Computed values

OFR2 gives CrVZrN3 (P3m1, No. 156) (remark: doubtful; another spin order may be lower) a magnetic moment per formula unit of 1.33 μB. r2SCAN meta-GGA predicts that MnCo2Al4 (R-3m, No. 166) (remark: other calculations of this phase find no net moment) has a magnetic moment of 3.36 μB/formula unit. HSE06+D3 predicts that HgCd2S3 (Cc, No. 9) has a net moment of 0.00 μB/formula unit. r2SCAN meta-GGA gives NiBe3 (Immm, No. 71) a magnetic moment of 0.00 μB/formula unit. r²SCAN+rVV10 predicts that (ClO2)SbF6 (Cmm2) has a total magnetic moment of 0.00 μB per formula unit. DFT (PBEsol) gives Ho3Ru2Pt (P-3m1, No. 164) (remark: 4f moments left out) a net moment per formula unit of 0.00 μB. HSEsol predicts that CsTiBr3 (P63/mmc) (remark: other calculations of this phase find no net moment) has a net magnetisation per formula unit of 1.00 μB. r2SCAN meta-GGA gives Cr3Ir5 (Amm2, No. 38) a total magnetic moment of 1.15 μB per formula unit. DFT (PBE) predicts that HfVAsP (Imm2, No. 44) (remark: another spin order may be lower) has a magnetic moment of 0.69 μB/formula unit. optB86b-vdW gives A15 Nb3Ge (Pm-3n) a magnetic moment of 0.00 μB per formula unit. r2SCAN meta-GGA gives Th2SnGeTe2 (Pmm2, No. 25) a M_tot of 0.00 μB per formula unit. HSE06 hybrid DFT predicts that GdSb2O4Cl (P4/mmm, No. 123) (remark: other calculations of this phase find no net moment) has a total magnetic moment of 7.00 μB/formula unit. r2SCAN meta-GGA gives PdSi6 (R-3m, No. 166) a magnetic moment of 0.00 μB per formula unit. DFT (PBEsol) predicts that HoAgTe2 (P-421m) (remark: other calculations of this phase find no net moment) has a net magnetisation per formula unit of 3.89 μB. optPBE-vdW predicts that MnRh (Pm-3m, No. 221) (remark: other calculations of this phase find no net moment) has a total magnetic moment per formula unit of 4.10 μB. r2SCAN meta-GGA predicts that GaAlF6 (R-3) has a magnetic moment per formula unit of 0.00 μB. r²SCAN+rVV10 gives Zn2NF (I-42d) a net moment per formula unit of 0.00 μB. r2SCAN meta-GGA gives In2IrO5 (Pnma, No. 62) a net magnetisation per formula unit of 0.00 μB. r2SCAN meta-GGA gives NaLi2As (P63/mmc) a magnetic moment of 0.00 μB per formula unit. r2SCAN meta-GGA predicts that Sc3BiN (Cmcm, No. 63) (remark: the magnetic order is undecided) has a magnetic moment per formula unit of 0.37 μB. DFT-LDA gives Mn2NiO3 (P-3m1, No. 164) a total magnetic moment per formula unit of 0.00 μB. r²SCAN+rVV10 predicts that Sc8Co2Ru (C2/m) has a net magnetic moment of 0.00 μB per formula unit. AM05 gives WFePt2 (P4/mmm, No. 123) (remark: other calculations of this phase find no net moment) a magnetic moment of 3.32 μB/formula unit. OFR2 predicts that Cr2Ni5Rh (I4/mmm, No. 139) (remark: another spin order may be lower) has a total magnetic moment per formula unit of 3.69 μB. B3PW91 predicts that EuHCl (P4/nmm, No. 129) has a total spin moment of 7.00 μB/formula unit. r2SCAN meta-GGA predicts that KV2O5 (Pmmn, No. 59) (remark: other calculations of this phase find no net moment) has a net moment of 1.00 μB/formula unit. r²SCAN+rVV10 predicts that LiOH (Imm2, No. 44) has a magnetic moment of 0.00 μB/formula unit. r2SCAN meta-GGA predicts that GdRh3Se (Pm-3m, No. 221) has a net moment per formula unit of 0.00 μB. vdW-DF-cx predicts that Tl3(BH4)Cl2 (Amm2, No. 38) has a M_tot of 0.00 μB per formula unit. WC gives TaCo4Ga3 (I4/mmm, No. 139) a net magnetic moment of 2.22 μB/formula unit. HSE06 hybrid DFT gives scheelite-type CaSeO4 a total magnetic moment per formula unit of 0.00 μB. DFT (PBE) predicts that Eu2GdGaS5 (P-1) has a net moment of 6.98 μB/formula unit.